Simulation summary

hybrid DFT (HSE06) gives MnTi2(PO4)3 (R-3c) an electronic contribution to the dielectric constant of 10.4, a refractive index n of 3.23, a Δn of 3.179, a R (below Eg) of 0.278 and a clamped-ion polarisability of 40.7 Å³ per formula unit.
In the lab, SrLa4Si3O13 (P63/m) shows a refractive index of 1.792 (single crystal, in the basal plane, Nd-doped laser crystal). DFT (r2SCAN) gives SrLa4Si3O13 (No. 173) an electronic contribution to the dielectric constant of 3.51, an ionic part of the relative permittivity of 11.9, a refractive index n of 1.87, a Δn of 0.020, a R (below Eg) of 0.092 and a clamped-ion polarisability of 32.1 Å³ per formula unit.
r2SCAN+U and HSE06 gives manganese(II) hexafluoroarsenate (Mn(AsF6)2) (No. 122) an electronic contribution to the dielectric constant of 1.91, an ionic part of the relative permittivity of 2.57, a refractive index n of 1.38, a Δn of 0.016, a R (below Eg) of 0.026 and a clamped-ion polarisability of 11.9 Å³ per formula unit.
r2SCAN+U and HSE06 predicts that TlFeF3 (No. 65) has an electronic contribution to the dielectric constant of 3.13, an ionic part of the relative permittivity of 16.3, a refractive index n of 1.77, a Δn of 0.022, a R (below Eg) of 0.077 and a clamped-ion polarisability of 7.24 Å³ per formula unit.
r2SCAN+U and HSE06 gives SrFeF4 (No. 140) an electronic contribution to the dielectric constant of 2.23, an ionic part of the relative permittivity of 8.30, a refractive index n of 1.49, a Δn of 0.012, a R (below Eg) of 0.039 and a clamped-ion polarisability of 6.13 Å³ per formula unit.
DFT (r2SCAN) predicts that SrO2 (I4/mmm) has an electronic contribution to the dielectric constant of 3.10, a lowest zone-centre optical mode frequency of 114 cm^-1 and a max. Gamma-point phonon frequency (incl. LO/TO splitting) of 928 cm^-1.
HSEsol predicts that barium bismuth niobate (BaBi2Nb2O9) (No. 36) has an electronic contribution to the dielectric constant of 5.11, a lowest zone-centre optical mode frequency of 25 cm^-1 and a max. Gamma-point phonon frequency (incl. LO/TO splitting) of 915 cm^-1.
hybrid DFT (HSE06) predicts that MgNiSiO4 (No. 62) has an electronic contribution to the dielectric constant of 3.11, a refractive index n of 1.76, a Δn of 0.003, a R (below Eg) of 0.076 and a clamped-ion polarisability of 7.04 Å³ per formula unit.
r2SCAN and HSE06 gives AgZn3(CO3)4 (No. 5) an electronic contribution to the dielectric constant of 4.21, an ionic part of the relative permittivity of 6.95, a refractive index n of 2.05, a Δn of 0.510, a R (below Eg) of 0.119 and a clamped-ion polarisability of 25.1 Å³ per formula unit.
r2SCAN and r2SCAN+rVV10 gives gallium germanium telluride (GaGeTe) (No. 166) an electronic contribution to the dielectric constant of 10.4, an ionic part of the relative permittivity of 1.40, a refractive index n of 3.23, a Δn of 0.446, a R (below Eg) of 0.278 and a clamped-ion polarisability of 15.0 Å³ per formula unit.
hybrid DFT (HSE06) predicts that CaBeB2O5 (No. 14) has an electronic contribution to the dielectric constant of 2.84, a refractive index n of 1.69, a Δn of 0.029, a R (below Eg) of 0.065 and a clamped-ion polarisability of 7.44 Å³ per formula unit.
DFT (r2SCAN) gives Ga7AlP8 (F-43m) an electronic contribution to the dielectric constant of 9.11, an ionic part of the relative permittivity of 2.05, a refractive index n of 3.02, a Δn of 0.000, a R (below Eg) of 0.252 and a clamped-ion polarisability of 56.6 Å³ per formula unit.
r2SCAN+U and HSE06 predicts that K2MnF6 (Fm-3m) has an electronic contribution to the dielectric constant of 2.13, an ionic part of the relative permittivity of 3.22, a refractive index n of 1.46, a Δn of 0.000, a R (below Eg) of 0.035 and a clamped-ion polarisability of 8.75 Å³ per formula unit.
hybrid DFT (HSE06) predicts that half-Heusler ScPtSb has an electronic contribution to the dielectric constant of 14.7, a refractive index n of 3.83, a Δn of 0.000, a R (below Eg) of 0.344 and a clamped-ion polarisability of 12.5 Å³ per formula unit.
hybrid DFT (HSE06) gives NiInTeO6 (No. 102) an electronic contribution to the dielectric constant of 5.57, a refractive index n of 2.36, a Δn of 0.479, a R (below Eg) of 0.164 and a clamped-ion polarisability of 14.7 Å³ per formula unit.
DFT (r2SCAN) predicts that SrPt(PO4)2 (No. 15) has an electronic contribution to the dielectric constant of 3.55, an ionic part of the relative permittivity of 4.13, a refractive index n of 1.88, a Δn of 0.147, a R (below Eg) of 0.094 and a clamped-ion polarisability of 16.9 Å³ per formula unit.